Simulation summary

At the r2SCAN with spin–orbit coupling level, Co8Hf2ScTa (space group R3m, rhombohedral) shows a magnetic anisotropy constant of -0.73 MJ/m³, a magnetic anisotropy energy of -0.091 meV per magnetic atom and a spin magnetisation of 0.61 T.

At the r2SCAN with spin–orbit coupling level, Au6GeMn (space group I4/mmm, tetragonal) shows a magnetic anisotropy constant of -1.22 MJ/m³, a magnetic anisotropy energy of -1.1 meV per magnetic atom and a spin magnetisation of 0.36 T.

According to r2SCAN with spin–orbit coupling, CrTeSe (space group P21/m) has a magnetic anisotropy constant of 1.39 MJ/m³, a magnetic anisotropy energy of 0.60 meV per magnetic atom, a magnetic anisotropy field of 8.3 T, a magnetic hardness parameter of 3.14, a bound on the energy product of 35 kJ/m³ and a spin magnetisation of 0.42 T.

According to r2SCAN with spin–orbit coupling, Mn(NH3)2Cl2 (space group C2/m) has a magnetic anisotropy constant of 0.097 MJ/m³ and a magnetic anisotropy energy of 0.075 meV per magnetic atom.

At the r2SCAN with spin–orbit coupling level, Br2Cl4TcTl2 (space group I4/mmm, tetragonal) shows a magnetic anisotropy constant of -0.54 MJ/m³ and a magnetic anisotropy energy of -0.82 meV per magnetic atom.

At the r2SCAN with spin–orbit coupling level, BiFe2InO6 (space group R3) shows a magnetic anisotropy constant of -0.30 MJ/m³ and a magnetic anisotropy energy of -0.11 meV per magnetic atom.

At the r2SCAN with spin–orbit coupling level, Co3Ni2 (space group R-3m, rhombohedral) shows a magnetic anisotropy constant of 0.68 MJ/m³, a magnetic anisotropy energy of 0.045 meV per magnetic atom, a magnetic anisotropy field of 1.1 T, a magnetic hardness parameter of 0.62, a bound on the energy product of 444 kJ/m³ and a spin magnetisation of 1.49 T. Measurements on Ni0.4Co0.6 (alloy, fcc, Fm-3m) find a saturation magnetisation of 1.4 T.

At the r2SCAN with spin–orbit coupling level, Co5CrIr6 (space group Immm, orthorhombic) shows a magnetic anisotropy constant of 11.4 MJ/m³, a magnetic anisotropy energy of 1.8 meV per magnetic atom, a magnetic anisotropy field of 35 T, a magnetic hardness parameter of 4.67, a bound on the energy product of 131 kJ/m³ and a spin magnetisation of 0.81 T.

According to r2SCAN with spin–orbit coupling, Ba3Fe2MnO8 (space group P-3m1, trigonal) has a magnetic anisotropy constant of -0.26 MJ/m³ and a magnetic anisotropy energy of -0.11 meV per magnetic atom.

According to r2SCAN with spin–orbit coupling, Ba2F8In (space group P-1, triclinic) has a magnetic anisotropy constant of 0.018 MJ/m³, a magnetic anisotropy energy of 0.0096 meV per magnetic atom and a spin magnetisation of 0.07 T.

At the r2SCAN with spin–orbit coupling level, B3Cr3Rh (space group Cmcm, orthorhombic) shows a magnetic anisotropy constant of 1.00 MJ/m³ and a magnetic anisotropy energy of 0.14 meV per magnetic atom.

At the r2SCAN with spin–orbit coupling level, K3O6RuSr2 (space group C2/m, monoclinic) shows a magnetic anisotropy constant of 0.26 MJ/m³ and a magnetic anisotropy energy of 0.31 meV per magnetic atom.

At the r2SCAN with spin–orbit coupling level, Sc5ZrCo6 (space group Cmmm) shows a magnetic anisotropy constant of 0.037 MJ/m³, a magnetic anisotropy energy of 0.0072 meV per magnetic atom and a spin magnetisation of 0.12 T.

According to r2SCAN with spin–orbit coupling, Fe2Hf2In (space group Cmmm, orthorhombic) has a magnetic anisotropy constant of 1.80 MJ/m³, a magnetic anisotropy energy of 0.50 meV per magnetic atom, a magnetic anisotropy field of 10 T, a magnetic hardness parameter of 3.47, a bound on the energy product of 37 kJ/m³ and a spin magnetisation of 0.43 T.

At the r2SCAN with spin–orbit coupling level, AlO6RuSr2 (space group Fm-3m, cubic) shows a magnetic anisotropy constant of 0.39 MJ/m³ and a magnetic anisotropy energy of 0.28 meV per magnetic atom.

According to r2SCAN with spin–orbit coupling, MnPdRhZn (space group F-43m, cubic) has a magnetic anisotropy constant of 1.31 MJ/m³ and a magnetic anisotropy energy of 0.46 meV per magnetic atom.